{"compound": "NaTl2O2F3", "space_group": "R-3m, no. 166", "method": "r2SCAN+rVV10", "volume of the conventional unit cell (hexagonal axes, Z = 3) [Å³]": 385.0, "volume per atom [Å³]": 16.04}
{"compound": "C12H8AgN5O3", "space_group": "C2, no. 5", "method": "PET-OMat-S+D3(BJ) (machine-learned potential)", "volume of the conventional unit cell [Å³]": 625.7, "number of formula units Z": 2, "volume per atom [Å³]": 10.79}
{"compound": "Ta3NbTi2C6", "space_group": "Pm, no. 6", "method": "SevenNet-l3i5 (machine-learned potential)", "volume of the conventional unit cell [Å³]": 131.3, "number of formula units Z": 1}
{"compound": "CuNiGe3O8", "space_group": "Cm, no. 8", "method": "r2SCAN meta-GGA", "volume of the conventional unit cell (26 atoms) [Å³]": 266.4, "volume per atom [Å³]": 10.25}
{"compound": "chalcopyrite CuAlS2", "method": "r2SCAN meta-GGA", "volume of the conventional unit cell [Å³]": 293.8, "number of atoms in the cell": 16, "volume per atom [Å³]": 18.36}
{"compound": "zinc blende MgSe", "space_group": "F-43m, no. 216", "method": "DFT (PBEsol)", "volume of the conventional unit cell [Å³]": 209.5, "number of formula units Z": 4}
{"compound": "TaTe2", "space_group": "Pa-3", "method": "r2SCAN meta-GGA", "volume of the conventional unit cell (12 atoms) [Å³]": 322.4, "volume per atom [Å³]": 26.86}
{"compound": "CsRbF4", "space_group": "Cmmm, no. 65", "method": "HSE06 hybrid DFT", "volume of the conventional unit cell [Å³]": 249.3, "number of formula units Z": 2, "volume per atom [Å³]": 20.77}
{"compound": "PtAuIn2", "space_group": "P-3m1, no. 164", "method": "rSCAN", "volume of the conventional unit cell [Å³]": 85.84, "number of formula units Z": 1}
{"compound": "K2CuBi", "space_group": "Cmcm, no. 63", "method": "r2SCAN meta-GGA", "volume of the conventional unit cell [Å³]": 545.2, "number of atoms in the cell": 16}
{"compound": "SnPbSeTe", "space_group": "C2, no. 5", "method": "r2SCAN+rVV10+SOC", "volume of the conventional unit cell (Z = 4) [Å³]": 494.6}
{"compound": "BaGdO6I", "space_group": "P312", "method": "DFT (PBEsol)", "volume of the conventional unit cell [Å³]": 151.6, "number of atoms in the cell": 9}
{"compound": "TiSn3S4Se4", "space_group": "Pm, no. 6", "method": "rev-vdW-DF2", "volume of the conventional unit cell (Z = 1) [Å³]": 289.1, "volume per atom [Å³]": 24.09}
{"compound": "TiNbB3", "space_group": "Cmcm, no. 63", "method": "r2SCAN meta-GGA", "volume of the conventional unit cell [Å³]": 194.0, "number of atoms in the cell": 20, "volume per atom [Å³]": 9.700}
{"compound": "Lu2PN", "space_group": "P4/mmm, no. 123", "method": "MACE-MPA-0 (machine-learned potential)", "volume of the conventional unit cell (Z = 1) [Å³]": 70.21, "volume per atom [Å³]": 17.55}
{"compound": "ordered Sn0.75Ge0.25O2", "space_group": "I-42m, no. 121", "method": "SevenNet-l3i5 (machine-learned potential)", "volume of the conventional unit cell (24 atoms) [Å³]": 271.5}
{"compound": "HfTiSnS6", "space_group": "R3", "method": "rVV10", "volume of the conventional unit cell (hexagonal axes) [Å³]": 600.4, "number of formula units Z": 3}
{"compound": "La2Ru2SiGe", "space_group": "Imma", "method": "HSE06 hybrid DFT", "volume of the conventional unit cell [Å³]": 524.4, "number of formula units Z": 4}
{"compound": "Y6CoBi2", "space_group": "P-62m", "method": "r2SCAN meta-GGA", "volume of the conventional unit cell [Å³]": 253.0, "number of atoms in the cell": 9}
{"compound": "AgPu4O12", "space_group": "P-1, no. 2", "method": "r2SCAN+U", "volume of the conventional unit cell (Z = 1) [Å³]": 278.0}
{"compound": "ThHfSn", "space_group": "P4/nmm", "method": "r2SCAN meta-GGA", "volume of the conventional unit cell (Z = 2) [Å³]": 163.5}
{"compound": "CdSiF6", "space_group": "R-3, no. 148", "method": "r2SCAN+D3(BJ)-ATM", "volume of the conventional unit cell (hexagonal axes, Z = 3) [Å³]": 288.8}
{"compound": "Ag2PdO2", "space_group": "Immm, no. 71", "method": "BLYP", "volume of the conventional unit cell [Å³]": 155.1, "number of atoms in the cell": 10}
{"compound": "Li2FeCoO4", "space_group": "P2/m, no. 10", "method": "DFT (PBEsol)", "volume of the conventional unit cell (8 atoms) [Å³]": 66.91}
{"compound": "ZrSi5N8", "space_group": "I-4", "method": "GFN1-xTB (tight binding)", "volume of the conventional unit cell (28 atoms) [Å³]": 308.7}
{"compound": "CdHgAsF", "space_group": "R3m, no. 160", "method": "DFT (PBE)", "volume of the conventional unit cell (hexagonal axes, Z = 3) [Å³]": 322.0, "volume per atom [Å³]": 26.83}
{"compound": "orthorhombic AgGaSe2", "method": "DFT (PBE)", "volume of the conventional unit cell [Å³]": 412.6, "number of formula units Z": 4, "volume per atom [Å³]": 25.79}
{"compound": "SnGe3S4", "space_group": "Pmmm", "method": "SevenNet-l3i5 (machine-learned potential)", "volume of the conventional unit cell [Å³]": 171.9, "number of atoms in the cell": 8}
{"compound": "Li2CdCl4", "space_group": "Fd-3m, no. 227", "method": "DFT (PBE)", "volume of the conventional unit cell (Z = 8) [Å³]": 1248}
{"compound": "CaMo2B6", "space_group": "P6/mmm, no. 191", "method": "DFT (PBE)", "volume of the conventional unit cell [Å³]": 86.94, "number of formula units Z": 1}
{"compound": "Ca4LaSe5", "space_group": "I4/mmm, no. 139", "method": "DFT (PBEsol)", "volume of the conventional unit cell (20 atoms) [Å³]": 514.7, "volume per atom [Å³]": 25.74}
{"compound": "Zn2AsI", "space_group": "Pmmn, no. 59", "method": "r2SCAN+rVV10", "volume of the conventional unit cell [Å³]": 205.4, "number of atoms in the cell": 8}